Calculations on a Mo substitutional on Y (Mo_Y) in yttrium-oxygen glass (40 at.% Y and 60 at.% O) (average over sites, Fermi level at the valence band maximum, μ_Mo from bcc Mo and μ_Y from hcp Y) with r2SCAN (remark: the same calculation in HSE06 failed its lab check; a learned potential made the glass) yield a formation energy of the +3 charge state of -0.33 eV, a formation energy of the +2 charge state of 1.15 eV, a formation energy of the +1 charge state of 3.23 eV, a formation energy of the 0 charge state of 5.76 eV and a formation energy of the -1 charge state of 9.28 eV.